DFT results

[r2SCAN] La2Pt3InSn4 in P-4m2: D(EF) with spin-orbit interaction = 0.33 per eV per atom
[r2SCAN] orthorhombic Sr3Rh2Sn7 in Cmmm, orthorhombic: D(EF) with spin-orbit interaction = 0.52 per eV per atom
[r2SCAN] orthorhombic Y6IrZn5 in Cmmm, orthorhombic: D(EF) with spin-orbit interaction = 0.61 per eV per atom, atomisation energy per atom including spin-orbit effects = 3.68 eV/atom
[r2SCAN] Sc2PtSn in P4/mmm: D(EF) with spin-orbit interaction = 0.46 per eV per atom
[r2SCAN] monoclinic Ni2IrZn in Cm, monoclinic: D(EF) with spin-orbit interaction = 0.75 per eV per atom, atomisation energy per atom including spin-orbit effects = 4.36 eV/atom
[r2SCAN] monoclinic Zr8NbBi2 in C2/m, monoclinic: D(EF) with spin-orbit interaction = 0.84 per eV per atom
[r2SCAN] monoclinic Hf2TiNi3PdAs4 in Pm, monoclinic: D(EF) with spin-orbit interaction = 0.13 per eV per atom
[r2SCAN] hexagonal BaRh2Sn in P6_3/mmc, hexagonal: D(EF) with spin-orbit interaction = 0.66 per eV per atom
[r2SCAN+rVV10] orthorhombic Y5Ge2Bi2 in Cmce, orthorhombic: D(EF) with spin-orbit interaction = 0.67 per eV per atom
[r2SCAN] tetragonal Zr4AuGe in P4/mcc, tetragonal: D(EF) with spin-orbit interaction = 0.95 per eV per atom
[r2SCAN] MnPtCu2 in I4/mmm: D(EF) with spin-orbit interaction = 0.35 per eV per atom, atomisation energy per atom including spin-orbit effects = 4.34 eV/atom
[r2SCAN] monoclinic Ca3Ir2Sn4 in C2/m, monoclinic: D(EF) with spin-orbit interaction = 0.42 per eV per atom
[r2SCAN] NbWPd6 in Pmm2: D(EF) with spin-orbit interaction = 0.57 per eV per atom
[r2SCAN+rVV10] monoclinic Ca2La3YTe6 in C2/m, monoclinic: D(EF) with spin-orbit interaction = 0.50 per eV per atom
[r2SCAN] orthorhombic Ru2HfSi in Cmcm, orthorhombic: D(EF) with spin-orbit interaction = 0.57 per eV per atom, atomisation energy per atom including spin-orbit effects = 6.48 eV/atom
[r2SCAN] tetragonal Ti2FeIr2CuIn2 in P-4m2, tetragonal: D(EF) with spin-orbit interaction = 0.55 per eV per atom
[r2SCAN] tetragonal Ca5Pd2Au in I4/mcm, tetragonal: D(EF) with spin-orbit interaction = 0.56 per eV per atom
[r2SCAN] SrInSn in P-6m2: D(EF) with spin-orbit interaction = 0.39 per eV per atom
[r2SCAN+rVV10] LaCu2Sb2O4Se2 in I4/mmm: D(EF) with spin-orbit interaction = 0.20 per eV per atom
[r2SCAN] cubic Y4IrGa12 in Im-3m, cubic: D(EF) with spin-orbit interaction = 0.27 per eV per atom
[r2SCAN] tetragonal Sr2Ag4AuZn3 in P-4m2, tetragonal: D(EF) with spin-orbit interaction = 0.43 per eV per atom
[r2SCAN] orthorhombic Sc2PtCuGa4 in Amm2, orthorhombic: D(EF) with spin-orbit interaction = 0.29 per eV per atom
[r2SCAN] Pd5AgAu12 in C2/m: D(EF) with spin-orbit interaction = 0.31 per eV per atom
[r2SCAN] La12Rh6Bi in Im-3: D(EF) with spin-orbit interaction = 0.57 per eV per atom
[r2SCAN] tetragonal Sr2Rh4Sn3As in P-4m2, tetragonal: D(EF) with spin-orbit interaction = 0.47 per eV per atom
[r2SCAN] Pd5AuP in P4/mmm: D(EF) with spin-orbit interaction = 0.41 per eV per atom
[r2SCAN] Hf6In2Al in P-62m: D(EF) with spin-orbit interaction = 0.59 per eV per atom
[r2SCAN] orthorhombic Ca2PtP in Amm2, orthorhombic: D(EF) with spin-orbit interaction = 0.55 per eV per atom, atomisation energy per atom including spin-orbit effects = 4.26 eV/atom
[r2SCAN] tetragonal CaMg4Au2 in P4_2/mnm, tetragonal: D(EF) with spin-orbit interaction = 0.39 per eV per atom
[r2SCAN] monoclinic Mg2Pd3Pt4 in C2/m, monoclinic: D(EF) with spin-orbit interaction = 0.73 per eV per atom
[r2SCAN] monoclinic Sc4GeTeSe2 in P2/m, monoclinic: D(EF) with spin-orbit interaction = 0.40 per eV per atom
[r2SCAN] orthorhombic BiCuS in Pnma, orthorhombic: D(EF) with spin-orbit interaction = 0.08 per eV per atom